orthorhombic germanium dioxide (GeO2) [Pnma] by SevenNet-0 (machine-learned potential) → frequency of the lowest Γ-point optical mode (negative values denote imaginary frequencies) 53.70 1/cm
Mg2Si2PSbAs2 [C2], +1.5% biaxial strain in the (001) plane by r2SCAN → frequency of the lowest Γ-point optical mode (negative values denote imaginary frequencies) 81.88 1/cm
hexagonal FeNi4Rh [P6/mmm] by r2SCAN → reflectivity for light of wavelength 450 nm 68 %, reflectivity for light of wavelength 550 nm 66 %, reflectivity for light of wavelength 633 nm 67 %, reflectivity for light of wavelength 650 nm 68 %
tetragonal BaCoGa [P4/nmm] by r2SCAN+rVV10 → E_f -0.1 eV per atom